Simulation summary

With HSE06 hybrid DFT, we obtain for C₁₄H₁₂CdN₆O₂S₂ (P2₁/c) a calculated single-layer band gap of 3.83 eV.
Calculations on HgPb₂O₂Cl₂ (C2/m) with HSE06 hybrid DFT yield a calculated single-layer band gap of 4.15 eV.
Calculations on WMoS4 (Amm2) with HSE06 hybrid DFT yield a calculated single-layer band gap of 2.21 eV.
With r2SCAN+rVV10, we obtain for C₂H₃O₇PU (P2₁/c) a calculated single-layer band gap of 2.41 eV, a calculated minimum direct band gap of the monolayer of 2.41 eV and a calculated Eg (monolayer, with SOC) of 2.23 eV.
Calculations on SiTe₂ (silicon ditelluride) (P2₁/c) with HSE06 hybrid DFT yield a calculated single-layer band gap of 2.06 eV.
With HSE06 hybrid DFT, we obtain for NaSbF₄ (sodium tetrafluoroantimonate) (P2₁/c) a calculated single-layer band gap of 5.99 eV.
Calculations on AcH₂At (P-3m1) with HSE06 hybrid DFT yield a calculated single-layer band gap of 3.35 eV.
Calculations on Nb₃PoBr₇ (P3m1) with HSE06 hybrid DFT yield a calculated single-layer band gap of 1.53 eV.
Calculations on C₇H₉CuMo₃N₅O₁₀ (P2₁/m) with r2SCAN+rVV10 yield a calculated single-layer band gap of 1.53 eV and a calculated lowest spin-allowed direct gap of the isolated layer of 1.58 eV.
Calculations on LiSO₃F (lithium fluorosulfonate) (C2/m) with HSE06 hybrid DFT yield a calculated single-layer band gap of 8.05 eV.
With r2SCAN+rVV10, we obtain for Sr2O(OH)2 (P-3m1) a calculated single-layer band gap of 3.75 eV.
With HSE06 hybrid DFT, we obtain for MnCd₂Br₆ (P-31m) a calculated single-layer band gap of 4.30 eV.